Calculated properties

According to r2SCAN+U, PdCrF6 [P-1] has an isochoric heat capacity (50 K) of 24.0 J/(mol K), an isochoric heat capacity (100 K) of 71.2 J/(mol K), an isochoric heat capacity (200 K) of 134.4 J/(mol K), an isochoric heat capacity (298 K) of 163.2 J/(mol K), an isochoric heat capacity (600 K) of 188.8 J/(mol K) and an isochoric heat capacity (1000 K) of 196.0 J/(mol K). At the r2SCAN meta-GGA level, Li4FeN2 [P-1] shows an isochoric heat capacity (50 K) of 12.6 J/(mol K), an isochoric heat capacity (100 K) of 44.8 J/(mol K), an isochoric heat capacity (200 K) of 100.1 J/(mol K), an isochoric heat capacity (298 K) of 130.2 J/(mol K), an isochoric heat capacity (600 K) of 161.0 J/(mol K) and an isochoric heat capacity (1000 K) of 169.4 J/(mol K). According to r2SCAN meta-GGA, NbCoP [Pnma] has an isochoric heat capacity (50 K) of 8.1 J/(mol K), an isochoric heat capacity (100 K) of 31.2 J/(mol K), an isochoric heat capacity (200 K) of 56.4 J/(mol K), an isochoric heat capacity (298 K) of 65.4 J/(mol K), an isochoric heat capacity (600 K) of 72.3 J/(mol K) and an isochoric heat capacity (1000 K) of 73.8 J/(mol K). At the r2SCAN+rVV10 level, Tl2Sr3I8 [C2/m] shows an isochoric heat capacity (50 K) of 231 J/(mol K), an isochoric heat capacity (100 K) of 294 J/(mol K), an isochoric heat capacity (200 K) of 316 J/(mol K), an isochoric heat capacity (298 K) of 320 J/(mol K), an isochoric heat capacity (600 K) of 324 J/(mol K) and an isochoric heat capacity (1000 K) of 324 J/(mol K). At the r2SCAN meta-GGA level, CaB2C2 [I4/mcm] shows an isochoric heat capacity (50 K) of 4.5 J/(mol K), an isochoric heat capacity (100 K) of 21.0 J/(mol K), an isochoric heat capacity (200 K) of 47.5 J/(mol K), an isochoric heat capacity (298 K) of 67.5 J/(mol K), an isochoric heat capacity (600 K) of 101.0 J/(mol K) and an isochoric heat capacity (1000 K) of 115.0 J/(mol K). At the r2SCAN meta-GGA level, YBiO4 [P2/c] shows an isochoric heat capacity (50 K) of 20.4 J/(mol K), an isochoric heat capacity (100 K) of 52.2 J/(mol K), an isochoric heat capacity (200 K) of 96.6 J/(mol K), an isochoric heat capacity (298 K) of 118.8 J/(mol K), an isochoric heat capacity (600 K) of 140.4 J/(mol K) and an isochoric heat capacity (1000 K) of 146.4 J/(mol K). At the r2SCAN meta-GGA level, Ba2VN3 [Cmce] shows an isochoric heat capacity (50 K) of 34.8 J/(mol K), an isochoric heat capacity (100 K) of 66.6 J/(mol K), an isochoric heat capacity (200 K) of 102.0 J/(mol K), an isochoric heat capacity (298 K) of 120.0 J/(mol K), an isochoric heat capacity (600 K) of 139.8 J/(mol K) and an isochoric heat capacity (1000 K) of 145.8 J/(mol K). At the r2SCAN meta-GGA level, Hf2ZrNi4Sb4 [I-42m] shows an isochoric heat capacity (50 K) of 70 J/(mol K), an isochoric heat capacity (100 K) of 173 J/(mol K), an isochoric heat capacity (200 K) of 241 J/(mol K), an isochoric heat capacity (298 K) of 258 J/(mol K), an isochoric heat capacity (600 K) of 271 J/(mol K) and an isochoric heat capacity (1000 K) of 273 J/(mol K). At the r2SCAN meta-GGA level, BaCu2Se2 [I4/mmm] shows an isochoric heat capacity (50 K) of 66.0 J/(mol K), an isochoric heat capacity (100 K) of 101.5 J/(mol K), an isochoric heat capacity (200 K) of 118.0 J/(mol K), an isochoric heat capacity (298 K) of 121.5 J/(mol K), an isochoric heat capacity (600 K) of 124.0 J/(mol K) and an isochoric heat capacity (1000 K) of 124.5 J/(mol K). According to r2SCAN meta-GGA, PdAu15 [P-6m2] has an isochoric heat capacity (50 K) of 246 J/(mol K), an isochoric heat capacity (100 K) of 347 J/(mol K), an isochoric heat capacity (200 K) of 386 J/(mol K), an isochoric heat capacity (298 K) of 392 J/(mol K), an isochoric heat capacity (600 K) of 397 J/(mol K) and an isochoric heat capacity (1000 K) of 398 J/(mol K). At the r2SCAN meta-GGA level, LiO3 [Imm2] shows an isochoric heat capacity (50 K) of 11.2 J/(mol K), an isochoric heat capacity (100 K) of 35.6 J/(mol K), an isochoric heat capacity (200 K) of 61.6 J/(mol K), an isochoric heat capacity (298 K) of 74.0 J/(mol K), an isochoric heat capacity (600 K) of 90.0 J/(mol K) and an isochoric heat capacity (1000 K) of 95.6 J/(mol K). At the r2SCAN meta-GGA level, Li3Sr2TaN4 [Pnnm] shows an isochoric heat capacity (50 K) of 35 J/(mol K), an isochoric heat capacity (100 K) of 83 J/(mol K), an isochoric heat capacity (200 K) of 155 J/(mol K), an isochoric heat capacity (298 K) of 193 J/(mol K), an isochoric heat capacity (600 K) of 232 J/(mol K) and an isochoric heat capacity (1000 K) of 243 J/(mol K). At the r2SCAN+rVV10 level, Rb2Pb3I8 [C2/m] shows an isochoric heat capacity (50 K) of 246 J/(mol K), an isochoric heat capacity (100 K) of 300 J/(mol K), an isochoric heat capacity (200 K) of 318 J/(mol K), an isochoric heat capacity (298 K) of 321 J/(mol K), an isochoric heat capacity (600 K) of 324 J/(mol K) and an isochoric heat capacity (1000 K) of 324 J/(mol K). At the r2SCAN meta-GGA level, DyWB4 [Pbam] shows an isochoric heat capacity (50 K) of 13.2 J/(mol K), an isochoric heat capacity (100 K) of 35.4 J/(mol K), an isochoric heat capacity (200 K) of 70.8 J/(mol K), an isochoric heat capacity (298 K) of 97.8 J/(mol K), an isochoric heat capacity (600 K) of 132.0 J/(mol K) and an isochoric heat capacity (1000 K) of 142.8 J/(mol K). According to r2SCAN meta-GGA, NaTlF4 [P3121] has an isochoric heat capacity (50 K) of 31.2 J/(mol K), an isochoric heat capacity (100 K) of 73.8 J/(mol K), an isochoric heat capacity (200 K) of 117.6 J/(mol K), an isochoric heat capacity (298 K) of 133.2 J/(mol K), an isochoric heat capacity (600 K) of 145.2 J/(mol K) and an isochoric heat capacity (1000 K) of 148.2 J/(mol K). At the r2SCAN meta-GGA level, Ca5SnS6 [C2/m] shows an isochoric heat capacity (50 K) of 64 J/(mol K), an isochoric heat capacity (100 K) of 173 J/(mol K), an isochoric heat capacity (200 K) of 257 J/(mol K), an isochoric heat capacity (298 K) of 278 J/(mol K), an isochoric heat capacity (600 K) of 294 J/(mol K) and an isochoric heat capacity (1000 K) of 298 J/(mol K).